r2SCAN run on Mg14ZrCu (#187) finished: Zr-4d N(EF) per eV per Zr atom = 1.56, Cu-3d N(EF) per eV per Cu atom = 0.050
r2SCAN+rVV10 run on LaCuO2 (01-12) deposited on InAs (100) finished: ideal work of separation (W_sep) = 0.84 J/m2, shortest interfacial contact distance = 2.20 angstrom, dipole potential step across the interface = -0.99 eV
r2SCAN run on Co2PdPtGe2 (P4mm) finished: largest local spin moment inside an integration sphere = 1.20 μB
r2SCAN+U run on CaCuCo2F8 (#65) finished: Cu 3d orbital occupancy per atom = 9.1, centroid of the occupied Cu 3d PDOS (E_VBM = 0) = -2.16 eV, Co 3d orbital occupancy per atom = 7.1, centroid of the occupied Co 3d PDOS (E_VBM = 0) = -2.55 eV, F 2p orbital occupancy per atom = 5.7, centroid of the occupied F 2p PDOS (E_VBM = 0) = -4.39 eV
TASK run on MoW3S7Te (#156) finished: calculated VBM–CBM gap = 0.28 eV
r2SCAN run on Rb2SnO2 (#19) (remark: signs depend on the cell's orientation) finished: r63 = -0.64 pm/V, r41 = 0.34 pm/V, r52 = -0.04 pm/V
PBEsol run on CaLa2HfO6 (#187) finished: threshold energy for strong absorption (10 per micrometer) = 4.588 eV, reflectivity R(λ = 589 nm) = 14.76 %, optical constant n at 589 nm = 2.245, k (589 nm) = 0.064, optical constant n at 193 nm = 2.483, k (193 nm) = 1.286
r2SCAN run on RhPdCuZn (#216) finished: DOS at EF = 0.86 per eV per atom
HISS run on Ir4Rh2Co2Al7Ga (#166), far pair (remark: doubtful) finished: density of states within about 0.4 eV of the Fermi energy = 0.249 states/eV per atom
r2SCAN+rVV10 run on Y3C2 (#164), (0001) slab, Y-terminated, with C beneath finished: WF = 3.67 eV
r2SCAN run on DyOs2Si2 (#139) finished: nearest-neighbour bond length d(Os–Si) = 2.38 angstrom, nearest-neighbour bond length d(Dy–Os) = 3.18 angstrom
r2SCAN+rVV10 with HSE06 band edges run on Au2(SeO3)2(SeO4) (#36), oxygen-site nitrogen (N_{O}), site 8b at 0.17 0.28 0.54, in equilibrium with the phases into which the crystal would decompose (remark: further charges may be stable) finished: charge-state +1 formation energy (EF at the VB maximum) = 2.21 eV, charge-state 0 formation energy (EF at the VB maximum) = 3.96 eV, charge-state -1 formation energy (EF at the VB maximum) = 6.68 eV